Formula	Symmetry	Functional	Result
tetragonal Ta$_2$NiC$_2$	I4/mmm	r²SCAN	volume of the unit cell (Z = 2) 113.2 Å³; volume per atom 11.32 Å³
tetragonal La$_3$Zn$_2$	I4/mmm	HISS	volume of the unit cell (Z = 2) 298.7 Å³
hexagonal MoPd$_5$	P$\bar{6}$2m	GGA-PBEsol	volume of the unit cell (6 atoms) 87.13 Å³; volume per atom 14.52 Å³
trigonal TeI$_2$	P$\bar{3}$m1	r²SCAN+rVV10	volume of the unit cell 395.6 Å³; number of atoms in the cell 9
trigonal Cs$_2$Y$_2$SeS$_3$	P3m1	r²SCAN+rVV10	volume of the unit cell (8 atoms) 235.0 Å³
trigonal Li$_{12}$Ag$_{36}$Po$_5$Te$_2$	P$\bar{3}$	r²SCAN	volume of the unit cell 1150 Å³; number of atoms in the cell 55
Ag2ZnSiS4	I-4	r²SCAN	volume of the unit cell 332.3 Å³; number of atoms in the cell 16
tetragonal HfCuGa$_2$	P4/mmm	r²SCAN-L	volume of the unit cell 62.74 Å³; number of formula units Z 1
Fe5Al2	R-3m	GGA-PBEsol	volume of the unit cell (hexagonal axes) 242.8 Å³; number of formula units Z 3
tetragonal ZrSnO$_4$	I$\bar{4}$m2	PET-MAD-S 1.6+D3(BJ) (machine-learned potential)	volume of the unit cell (Z = 2) 167.7 Å³
orthorhombic Na$_3$SbTe$_4$	Cmmm	GGA-PBEsol	volume of the unit cell (Z = 2) 476.9 Å³
tetragonal Co$_2$AuSn	P4/mmm	DFT-LDA	volume of the unit cell 54.68 Å³; number of atoms in the cell 4
CoPd2Al3	P4/mmm	r²SCAN	volume of the unit cell 79.81 Å³; number of formula units Z 1
trigonal Ta$_3$NbV$_2$C$_6$	P3m1	TPSS	volume of the unit cell 126.5 Å³; number of atoms in the cell 12
Cs2LaBiS4	P2/m	DFT-LDA	volume of the unit cell (Z = 1) 238.8 Å³; volume per atom 29.85 Å³
tetragonal YCd$_4$SbS$_2$O$_2$	P4/mmm	MACE-MPA-0 (machine-learned potential)	volume of the unit cell (Z = 1) 219.7 Å³; volume per atom 21.97 Å³
trigonal K$_{34}$Cd$_5$SiO$_{24}$	P31m	r²SCAN	volume of the unit cell 1269 Å³; number of atoms in the cell 64
triclinic In$_2$Ga$_3$AlP$_2$As$_4$	P1	HSE	volume of the unit cell 284.6 Å³; number of atoms in the cell 12
orthorhombic La$_2$Rh$_2$Sb	Immm	GGA-PBEsol	volume of the unit cell 224.8 Å³; number of formula units Z 2
Zr7TaSi8	Cm	PET-OMAD-S (machine-learned potential)	volume of the unit cell 542.4 Å³; number of formula units Z 2
tetragonal Fe$_2$CoPtNi$_2$	P4mm	MACE-MPA-0 (machine-learned potential)	volume of the unit cell (6 atoms) 73.34 Å³; volume per atom 12.22 Å³
monoclinic Hf$_3$TiS$_8$	P2/m	PBE+D3(BJ)	volume of the unit cell (12 atoms) 248.3 Å³
cubic Ga$_8$AsN$_7$	Fm$\bar{3}$m	r²SCAN	volume of the unit cell (64 atoms) 680.3 Å³
monoclinic Bi$_3$SbS$_2$Te$_4$	Pm	r²SCAN+D3(BJ)	volume of the unit cell (Z = 1) 315.7 Å³